Simulation summary

formula & space group & system & method & remark & γ_surf [J/m²] \\
\hline
PrNi2Sn2 (001) surface & I4/mmm & non-spin-polarized & DFT (r2SCAN) & - & 1.08 \\
ZnRuO4 (101) surface & P2/c & - & DFT (r2SCAN) & - & 0.67 \\
Bi3SeBr7 & P3m1 & (11-22) surface & DFT (r2SCAN) & perhaps lowered by a distortion & 0.15 \\
BaMgBiF (101) surface & P4/nmm & top layer Ba, then MgF & r2SCAN+rVV10 & - & 0.66 \\
BaZn(CO3)2 & R-3 & (01-12) surface, ending in O over C, O, O and BaZn & DFT (r2SCAN) & - & 0.50 \\
Ba2(CN2)Cl2 (11-1) surface & C2/m & - & DFT (r2SCAN) & - & 0.30 \\
Y2IrGe (100) surface & P21/m & - & DFT (r2SCAN) & - & 1.17 \\
KBeBAs2 (103) surface & I-4m2 & - & r2SCAN+rVV10 & - & 0.31 \\
SnGeSe2 (10-14) surface & R3m & - & DFT (r2SCAN) & - & 0.24 \\
NbPd3Zn2 (110) surface & P4/mmm & film thickness 8.0 Å & optPBE-vdW & doubtful: it includes the strain energy of another functional's geometry & 1.68 \\
half-Heusler ZrPdGe & F-43m & (110) surface & r2SCAN+rVV10 & - & 2.25 \\
Cs4(CN)I3 (01-12) surface & R3m & - & DFT (r2SCAN) & - & 0.12 \\